Computed values

RhIrZn2 (Fm-3m, #225)
functional: r²SCAN
ħω_p (intraband, unscreened): 7.63 eV
ħω of the lowest plasmon: 14.88 eV
plasmonic FOM (−Re ε/Im ε) at 633 nm: 0.19
solar-weighted absorptance of an optically thick sample: 33 %
VLT (10 nm film): 36 %
absorptive part ε2 of the interband dielectric function averaged from 800 to 2500 nm: 12

SrCu2ZnAl (Imm2, #44)
functional: r²SCAN
ħω_p (intraband, unscreened): 5.79 eV
minimum principal-axis bare plasma energy ħω_p,min: 4.49 eV
ħω of the lowest plasmon: 11.68 eV
plasmonic FOM (−Re ε/Im ε) at 633 nm: 1.2
solar-weighted absorptance of an optically thick sample: 27 %
VLT (10 nm film): 33 %

Sr2AuSn (P4/mmm)
functional: r²SCAN
ħω_p (intraband, unscreened): 4.95 eV
minimum principal-axis bare plasma energy ħω_p,min: 2.76 eV
ħω of the lowest plasmon: 10.94 eV
plasmonic FOM (−Re ε/Im ε) at 633 nm: 0.24
solar-weighted absorptance of an optically thick sample: 37 %
VLT (10 nm film): 36 %

Sr2MgAg4Zn3 (P-4m2, #115)
functional: r²SCAN
ħω_p (intraband, unscreened): 5.39 eV
minimum principal-axis bare plasma energy ħω_p,min: 5.04 eV
ħω of the lowest plasmon: 8.55 eV
plasmonic FOM (−Re ε/Im ε) at 633 nm: 1.9
solar-weighted absorptance of an optically thick sample: 19 %
VLT (10 nm film): 39 %

V7Al (Cmmm, #65)
functional: r²SCAN
ħω_p (intraband, unscreened): 3.09 eV
minimum principal-axis bare plasma energy ħω_p,min: 2.63 eV
ħω of the lowest plasmon: 16.96 eV
plasmonic FOM (−Re ε/Im ε) at 633 nm: 0.07
solar-weighted absorptance of an optically thick sample: 37 %
VLT (10 nm film): 21 %

Y8P4Se3 (C2/m, #12)
functional: r²SCAN
ħω_p (intraband, unscreened): 3.04 eV
minimum principal-axis bare plasma energy ħω_p,min: 2.78 eV
ħω of the lowest plasmon: 16.45 eV
solar-weighted absorptance of an optically thick sample: 58 %
VLT (10 nm film): 65 %
spectral extent of optical hyperbolicity: 0.00 eV

PtZnGa2 (Cmcm, #63)
functional: r²SCAN
ħω_p (intraband, unscreened): 5.48 eV
minimum principal-axis bare plasma energy ħω_p,min: 4.75 eV
ħω of the lowest plasmon: 15.06 eV
solar-weighted absorptance of an optically thick sample: 37 %
VLT (10 nm film): 20 %
spectral extent of optical hyperbolicity: 0.00 eV

HfCoIn (Cmcm)
functional: r²SCAN
ħω_p (intraband, unscreened): 4.31 eV
minimum principal-axis bare plasma energy ħω_p,min: 2.41 eV
ħω of the lowest plasmon: 14.12 eV
solar-weighted absorptance of an optically thick sample: 42 %
VLT (10 nm film): 23 %
spectral extent of optical hyperbolicity: 0.00 eV

SrAg2BSe4 (I222, #23)
functional: r²SCAN
ħω_p (intraband, unscreened): 2.23 eV
minimum principal-axis bare plasma energy ħω_p,min: 2.09 eV
ħω of the lowest plasmon: 15.65 eV
solar-weighted absorptance of an optically thick sample: 74 %
VLT (10 nm film): 85 %
spectral extent of optical hyperbolicity: 0.00 eV

BaAu2Ga5 (C2/m, #12)
functional: r²SCAN
ħω_p (intraband, unscreened): 4.71 eV
minimum principal-axis bare plasma energy ħω_p,min: 4.28 eV
ħω of the lowest plasmon: 12.71 eV
plasmonic FOM (−Re ε/Im ε) at 633 nm: 0.30
solar-weighted absorptance of an optically thick sample: 33 %
VLT (10 nm film): 16 %

Ti2NiPdAu2Al2 (P-4m2, #115)
functional: r²SCAN
ħω_p (intraband, unscreened): 4.32 eV
minimum principal-axis bare plasma energy ħω_p,min: 4.19 eV
ħω of the lowest plasmon: 14.06 eV
solar-weighted absorptance of an optically thick sample: 48 %
VLT (10 nm film): 31 %
spectral extent of optical hyperbolicity: 0.00 eV